Within WC, SrAgOF (P4/nmm) is found to have a unit cell volume of 121.7 Å³, a number of formula units Z of 2 and a volume per atom of 15.21 Å³.
Within DFT-r2SCAN, cubic IrMgRuSn (F-43m, #216) is found to have a unit cell volume (Z = 4) of 249.0 Å³.
Within r2SCAN+rVV10, rhombohedral In2Se2Sr (R-3m, #166) is found to have a unit cell volume (hexagonal axes) of 436.1 Å³ and a number of formula units Z of 3.
hexagonal Cr2SnTe5 (P63/mmc, #194) was studied in r2SCAN+rVV10, where its unit cell volume equals 435.8 Å³ and its number of atoms in the cell equals 16.